Calculated properties

We ran r2SCAN on rhombohedral Hf2 V9 Zr1 (R-3m, #166) and found that its states at Fermi level with spin-orbit coupling is 1.17 per eV per atom and its cohesive energy with spin-orbit coupling is 4.87 eV/atom.
We ran r²SCAN+rVV10 on rhombohedral As1 Cu1 Sb1 Te1 (R-3m, #166) and found that its states at Fermi level with spin-orbit coupling is 0.35 per eV per atom.
When rhombohedral Ba3 Ir1 Pt1 (R-3m, #166) is calculated with r²SCAN+rVV10, the states at Fermi level with spin-orbit coupling is 0.52 per eV per atom.
When hexagonal Ga2 Hf1 Pd4 Zr1 (P-6m2, #187) is calculated with r2SCAN, the states at Fermi level with spin-orbit coupling is 0.58 per eV per atom.
When triclinic Ir1 Ni8 Pt2 (P-1, #2) is calculated with r2SCAN, the states at Fermi level with spin-orbit coupling is 1.04 per eV per atom and the cohesive energy with spin-orbit coupling is 4.88 eV/atom.
We ran r2SCAN on hexagonal Ni5 Pt1 (P-62m, #189) and found that its states at Fermi level with spin-orbit coupling is 1.39 per eV per atom and its cohesive energy with spin-orbit coupling is 4.67 eV/atom.
We ran r2SCAN on orthorhombic Co1 Pt1 Rh14 (Amm2, #38) and found that its states at Fermi level with spin-orbit coupling is 1.33 per eV per atom and its cohesive energy with spin-orbit coupling is 5.19 eV/atom.
When tetragonal Hf1 Nb4 Ta5 (P4/mmm, #123) is calculated with r2SCAN, the states at Fermi level with spin-orbit coupling is 1.34 per eV per atom and the cohesive energy with spin-orbit coupling is 6.87 eV/atom.
When Hg6As2BrCl2 (P-1) is calculated with r²SCAN+rVV10, the states at Fermi level with spin-orbit coupling is 0.07 per eV per atom.
When tetragonal Ga4 La2 Pt3 Rh1 (P-4m2, #115) is calculated with r2SCAN, the states at Fermi level with spin-orbit coupling is 0.57 per eV per atom.
We ran r2SCAN on rhombohedral Al2 Cu1 Mg1 Pt4 (R-3m, #166) and found that its states at Fermi level with spin-orbit coupling is 0.43 per eV per atom and its cohesive energy with spin-orbit coupling is 4.97 eV/atom.
When orthorhombic Sc2 Te1 (Pnma, #62) is calculated with r2SCAN, the states at Fermi level with spin-orbit coupling is 0.80 per eV per atom.